Calculated properties

Formula & Symmetry & Case & Theory & Result & observed \\
\hline
Nb₃Te₄ & P6₃/m & substitutional gold on the niobium site, doped with 16.7% gold & DFT-LDA & density of states within about 0.4 eV of the Fermi level 0.509 states/eV per atom & - \\
orthorhombic PbF₂ & - & - & r²SCAN & energy of formation -2.56 eV/atom & formation enthalpy -664 kJ/mol (orthorhombic) \\
SrZnOTe & Pnma & - & r²SCAN shifted to the HSE06 gap & onset of direct absorption at 1 per μm 2.92 eV; theoretical onset above band gap 0.10 eV; onset of direct absorption at 10 per μm 3.86 eV; direct absorption at 589 nm 0.00 per μm; efficiency of an ideal solar cell 0.5 μm thick by direct absorption 5.3 % & - \\
Sr2NpZrO6 & C2/m & - & r²SCAN+U & mean Bader charge (Sr) 1.61 e; mean Bader charge (Np) 2.47 e; mean Bader charge (Zr) 2.65 e; mean Bader charge (O) -1.39 e & - \\
NaSrBO3 & P21/c & at 300 K & r²SCAN & frequency below which heat is carried (50%) 70 cm-1; frequency below which heat is carried (90%) 253 cm-1 & - \\
Ru2Zn2Ge & P4/mbm & - & r²SCAN & colour CIELAB (L*) 72; colour CIELAB (a*) 1; colour CIELAB (b*) -2; colour CIELAB (C*) 2 & - \\
PbTi2O5 & Pmmn & - & r²SCAN & elastic constant (C44) 32.9 GPa; elastic constant (C55) 34.0 GPa; elastic constant (C66) 91.9 GPa & - \\
BiZn2SbO6 & R3 & - & r²SCAN & elastic constant (C11) 256 GPa; elastic constant (C12) 122 GPa; elastic constant (C13) 78.0 GPa; elastic constant (C33) 105 GPa; elastic constant (C44) 47.7 GPa; elastic constant (C14) -3.9 GPa & - \\